Simulation summary

| compound | space group | theory | result |
|---|---|---|---|
| yttrium silver gold oxide Y2AgAuO4 | P-6m2, hexagonal | r²SCAN | phonon entropy at 50 K 34.4 J/(mol K); phonon entropy at 100 K 80.8 J/(mol K); phonon entropy at 200 K 159.2 J/(mol K); phonon entropy at 298 K 220.0 J/(mol K); phonon entropy at 600 K 345.6 J/(mol K); phonon entropy at 1000 K 444.8 J/(mol K) |
| Y2Rh2O7 | Fd-3m | r²SCAN | formation energy relative to the convex hull 0.0 meV/atom; atomisation energy per atom 5.87 eV/atom; N(E_F) 0.26 per eV per atom; unrenormalized Sommerfeld coefficient γ_0 6.6 mJ/(mol K²); density 6.36 g/cm^3 |
| vanadium nickel boride V2NiB2 | P4/mbm, tetragonal | r²SCAN | formation energy relative to the convex hull 87 meV/atom; atomisation energy per atom 5.93 eV/atom; N(E_F) 0.71 per eV per atom; unrenormalized Sommerfeld coefficient γ_0 8.40 mJ/(mol K²); density 6.53 g/cm^3 |
| titanium platinum germanide TiPt7Ge2 | I4/mmm, tetragonal | r²SCAN | formation energy relative to the convex hull 0.0 meV/atom; atomisation energy per atom 5.86 eV/atom; N(E_F) 0.32 per eV per atom; unrenormalized Sommerfeld coefficient γ_0 7.6 mJ/(mol K²); density 16.19 g/cm^3; ΔH_f (incl. SOC) -0.602 eV/atom |